Simulation summary

Within SevenNet-l3i5 (machine-learned potential), trigonal Au2CuGe3 [P-3m1, No. 164] is found to have a unit cell volume (Z = 2) of 224.5 Å³.